{"formula": "MgRhZnGa", "sg": "F-43m", "xc": "optB88-vdW", "unit cell volume [Å³]": 240.6, "number of atoms in the cell": 16, "volume per atom [Å³]": 15.04}